Computed values

Crystal  Space group  System  Theory  Remark  Result
geikielite (MgTiO3)  R-3  -  r2SCAN meta-GGA  -  temperature derivative of thermal pressure in the a direction at 300 K 4.2 MPa/K; compressive thermal stress along b per unit temperature rise in a fixed cell at 300 K 4.2 MPa/K; temperature derivative of thermal pressure in the c direction at 300 K 4.1 MPa/K
Sr2LaYS4  P2/m  -  r2SCAN+rVV10  -  absorptive part of the interband relative permittivity at 0.5 eV 2.0; absorptive part of the interband relative permittivity at 0.75 eV 6.0; absorptive part of the interband relative permittivity at 1 eV 4.4; absorptive part of the interband relative permittivity at 1.25 eV 1.9; absorptive part of the interband relative permittivity at 1.5 eV 1.0; absorptive part of the interband relative permittivity at 2 eV 1.0
Ba2In2O5(100)/tetragonal GeO2(110) interface  -  -  r2SCAN+rVV10 with HSE06 band edges  -  valence-band offset (film minus the substrate) 3.09 eV; conduction-band offset (film minus the substrate) 1.52 eV
MnAl2TeO8  Cmmm  -  r2SCAN+U  -  electron effective mass mn* (density of states) 6.9 m_0; conduction band effective density of states Nc at 300 K 4.5e+20 per cm³; separation between the lowest conduction band and the next one of the same spin 0.31 eV; hole effective mass mh* 1.7 m_0; hole DOS mass mdh 1.7 m_0; effective density of states in the valence band at 300 K 5.4e+19 per cm³
triclinic La2W2O9  -  O-site F (FO), most favourable growth environment for this defect, position 2i, (x, y, z) = (0.23, 0.82, 0.09)  r2SCAN with HSE06 band edges  further charges may be stable  formation energy E_f of the defect with charge +1 for a Fermi level at the top of the valence band -2.93 eV; formation energy E_f of the defect with charge 0 for a Fermi level at the top of the valence band 0.65 eV
Mg3TeO6  R-3  O-site F (FO), site (0.03, 0.2, 0.4), multiplicity 18, Wyckoff letter f  r2SCAN with HSE06 band edges  further charges may be stable  emission linewidth at 300 K for hole capture by the -1 charge state 0.75 eV
La2SnO2S3  Pnma  -  r2SCAN meta-GGA  -  electron Fröhlich coupling constant 1.72; electron polaron stabilization energy 69 meV; polaron mass for electrons 0.78 m_0; valence-band Fröhlich constant 2.28; E_bind of the hole polaron 92 meV; polaronic hole mass 1.6 m_0
Ca2Pd4GaSb3  P-4m2  -  r2SCAN meta-GGA  -  hyperbolic bandwidth 0.00 eV; mean imaginary part of the interband dielectric function from 800 to 2500 nm 27
C19H13BF2N2O2  Cc  -  r2SCAN+rVV10  -  average Bader volume of C 10.2 Å3; average Bader volume of H 6.6 Å3; average Bader volume of B 1.1 Å3; average Bader volume of O 14.7 Å3; average Bader volume of N 11.2 Å3; average Bader volume of F 16.4 Å3
InAsSe3  Cmc2_1  As-site Fe (FeAs)  r2SCAN+rVV10 with HSE06 band edges  -  unpaired electron count at charge 0 5; unpaired electron count at charge -1 4
PtRhF6  P-1  at 600 K  r2SCAN meta-GGA  -  median mean free path of heat-carrying phonons 12 nm; median group velocity of heat-carrying phonons 2.8 km/s; median phonon lifetime (heat-carrying modes) 4.0 ps
C11H23N3OS2  P-1  -  r2SCAN+rVV10 shifted to the HSE06 gap  -  refractive index in the long-wavelength limit 1.73; high-frequency dielectric constant 3.00; RI at 589 nm 1.77; birefringence in the long-wavelength limit 0.139; birefringence at a wavelength of 589 nm 0.165; Vd 29
LaZrSn  I4/mmm  -  r2SCAN meta-GGA  -  ε1 at 633 nm 1.9; ε2 at 633 nm 16
In4CuO7  C2/m  -  HSE12s  -  density of states N(E) averaged over approximately EF ± 0.4 eV 0.067 states/eV per atom
Ta6MoOs  I4/mmm  189Os Mössbauer resonance  r2SCAN meta-GGA  -  isomer shift δ at the Os site referred to the iridium-189 source -1.02 mm/s
Ba3SrPd  Pmn21  -  r2SCAN+rVV10  -  heat of formation -0.3 eV/atom
Sc2Co2Ge  Immm  -  r2SCAN meta-GGA  -  magnetization 0.15 T; electron spin polarisation at εF -13 %
Cu2NiSiO5  C2/m  -  PBEsol+DMFT at 600 K  -  magnetic-ion PDOS normalized to the total DOS at the poorer DMFT gap edge (0 when the gap is absent or determined by a wide band) 52 %
La2OTe2  Ibam  -  r2SCAN+rVV10  -  one-dimensional rms displacement of La atoms at 298 K 0.095 Å; one-dimensional rms displacement of O atoms at 298 K 0.102 Å; one-dimensional rms displacement of Te atoms at 298 K 0.102 Å
BaAgScSe2S  Cmcm  -  r2SCAN meta-GGA  -  electron Fröhlich coupling constant 2.80; electron polaron stabilization energy 62 meV; polaron mass for electrons 1.4 m_0; valence-band Fröhlich constant 2.36; E_bind of the hole polaron 52 meV; polaronic hole mass 0.88 m_0
Mg2Pd2Zn  Immm  -  r2SCAN meta-GGA  -  absorptive part of the interband relative permittivity at 3 eV 8.8; absorptive part of the interband relative permittivity at 5 eV 4.3
Cd3Mg2SSe4  R3m  -  r2SCAN+rVV10+SOC  -  calculated smallest direct gap 1.394 eV
dolomite-type Mg0.5Cd0.5CO3  -  uniaxial strain ε = -4.5% along [11-20]  HSE06+BSE  -  binding energy of the first direct exciton 1.981 eV; lowest bright exciton energy 5.623 eV; n(589 nm) with excitonic effects 1.808
Pb3Mg3(TeO6)(PO4)2  P321  p-type conduction  HSE06 + SOC  -  Seebeck coefficient S at T = 300 K and doping concentration 1e+18 cm⁻³ 619 μV/K; Seebeck coefficient S at T = 300 K and doping concentration 1e+19 cm⁻³ 422 μV/K; Seebeck coefficient S at T = 300 K and doping concentration 1e+20 cm⁻³ 236 μV/K; Seebeck coefficient S at T = 300 K and doping concentration 1e+21 cm⁻³ 91 μV/K
ZrRhCu4  F-43m  -  r2SCAN meta-GGA  -  average Bader volume of Zr 13.0 Å3; average Bader volume of Rh 18.5 Å3; average Bader volume of Cu 12.0 Å3
ordered Hg0.5Zn0.5S  Pnma  -  r2SCAN+rVV10  -  Bader partial charge averaged over Hg sites 0.60 e; Bader partial charge averaged over Zn sites 0.95 e; Bader partial charge averaged over S sites -0.77 e
ZnRh7  Fm-3m  -  PET-MAD-S 1.6 (machine-learned potential)  -  incompressibility 231 GPa
K2PmDyS4  P2/m  -  r2SCAN+rVV10  -  b-axis hole effective mass 0.64 m_0; a-axis hole effective mass 0.64 m_0; hole effective mass mh* normal to the (001) plane 3.4 m_0
Rb4SnS4  P-43n  -  r2SCAN + SOC  -  r²SCAN energy gap with spin-orbit interaction 3.05 eV
HfTiNbSi6  Cm  neutral Si vacancy (VSi) (next to 4 Hf, 1 Nb and 4 Si), 36 atoms/cell  r2SCAN+SOC  -  density of states N(E) averaged over approximately EF ± 0.4 eV 0.579 states/eV per atom
ordered Hf0.25Ti0.75O2  Cm  -  HSE06+D3  -  net magnetic moment μ 0.0 Bohr magnetons per atom
Na2IrAgH6  P-3m1  -  HSE06 hybrid DFT  -  calculated band-gap energy 3.3 eV